Task: estimate the DFT-r2SCAN result for HfTa₅C₃ [P31m, #157].
Answer: shear elastic modulus 143 GPa and Young's modulus 360 GPa

Task: estimate the DFT-r2SCAN result for CaZrTiIr₂ [I4̄m2, #119].
Answer: shear elastic modulus 31.8 GPa, Young's modulus 88.1 GPa, Poisson ratio 0.39, density 8.94 g/cm^3, bulk modulus (K) 129 GPa and universal anisotropy index A^U 1.0

Task: estimate the DFT-r2SCAN result for Rh₄ZnGa₃ [R3̄m, #166].
Answer: shear elastic modulus 94.7 GPa, Young's modulus 247 GPa, Poisson ratio 0.30, density 10.6 g/cm^3, bulk modulus (K) 211 GPa and universal anisotropy index A^U 0.02

Task: estimate the DFT-r2SCAN result for Hf₆NbN₇ [R3̄, #148].
Answer: shear elastic modulus 156 GPa and Young's modulus 396 GPa

Task: estimate the DFT-r2SCAN result for Ba2Pd5Au5 [Pmmm].
Answer: shear elastic modulus 43.4 GPa, Young's modulus 114 GPa, Poisson ratio 0.32, density 11.9 g/cm^3, bulk modulus (K) 103 GPa and universal anisotropy index A^U 0.20

Task: estimate the DFT-r2SCAN result for Y₂MgCo₂ [Immm, #71].
Answer: shear elastic modulus 29.4 GPa, Poisson ratio 0.30, density 5.26 g/cm^3, bulk modulus (K) 63.5 GPa and universal anisotropy index A^U 0.37

Task: estimate the DFT-r2SCAN result for NbVB [I4/mmm, #139].
Answer: shear elastic modulus 138 GPa, Young's modulus 349 GPa, Poisson ratio 0.26, density 7.11 g/cm^3, bulk modulus (K) 243 GPa and universal anisotropy index A^U 1.0

Q: What does DFT-r2SCAN give for Y₃Cu₂Al₉ [Immm, #71]?
A: The shear elastic modulus is 64.8 GPa, the Young's modulus is 157 GPa, the Poisson ratio is 0.21, the density is 4.13 g/cm^3, the bulk modulus (K) is 89.1 GPa and the universal anisotropy index A^U is 0.09.